When RhMoW6 (Cmmm) is calculated with SevenNet-l3i5 (machine-learned potential), the unit cell volume is 255.9 Å³ and the number of atoms in the cell is 16.
We ran SevenNet-0 (machine-learned potential) on HfCdO3 (C2/m) and found that its unit cell volume (Z = 4) is 282.7 Å³.
We ran PET-MAD-S 1.6 (machine-learned potential) on Sn4Pd (Ccce) and found that its unit cell volume (Z = 4) is 484.2 Å³ and its volume per atom is 24.21 Å³.
When FeMo (R-3m) is calculated with SevenNet-l3i5 (machine-learned potential) (remark: not the ground state), the unit cell volume (hexagonal axes) is 82.20 Å³ and the number of atoms in the cell is 6.
When ZrSrGeO5 (C2/c) is calculated with r2SCAN+rVV10, the unit cell volume is 446.7 Å³ and the number of formula units Z is 4.
When Zn2Hg2MgSe5 (Imm2) is calculated with LDA, the unit cell volume is 500.9 Å³ and the number of formula units Z is 2.
When ZnCaSi (I4_1md) is calculated with SevenNet-l3i5 (machine-learned potential), the unit cell volume is 258.7 Å³ and the number of atoms in the cell is 12.
We ran LDA on BiNbI (P3m1) and found that its unit cell volume (3 atoms) is 80.28 Å³.